When AlGaMn6N2 in Fm-3m is calculated with rVV10+SOC (remark: another spin order may be lower), the magnetic moment is 7.32 μB/formula unit. We ran r2SCAN+rVV10 on HfO6Ti2 in P4_2/mnm and found that its magnetic moment is 0.00 μB/formula unit. We ran MS1 on Ag2AlFe2Ga3Rh8 in I4/mmm (remark: another spin order may be lower) and found that its magnetic moment is 9.46 μB/formula unit. When Ag3RhNb2S6 in R-3m is calculated with r2SCAN, the magnetic moment is 0.00 μB/formula unit. When Ba2Al2Te5 in Aea2 is calculated with r2SCAN, the magnetic moment is 0.00 μB/formula unit. We ran PBEsol+U on DyO4W in Cmmm (remark: another spin order may be lower) and found that its magnetic moment is 4.01 μB/formula unit. We ran r2SCAN+U+rVV10 on CoInO5Te in P3 (remark: the magnetic order is undecided) and found that its magnetic moment is 0.00 μB/formula unit. When CoMoTi2 in P4/mmm is calculated with LDA (VWN), the magnetic moment is 0.00 μB/formula unit. When I2La2Pt in P-3m1 is calculated with r2SCAN+rVV10, the magnetic moment is 0.00 μB/formula unit. We ran r2SCAN on Fe3NiP2 in Pmc21 and found that its magnetic moment is 4.33 μB/formula unit. When CsCu2F6 in I41/amd is calculated with r2SCAN, the magnetic moment is 0.00 μB/formula unit. We ran r2SCAN on B3Pd16 in C2/c and found that its magnetic moment is 0.00 μB/formula unit.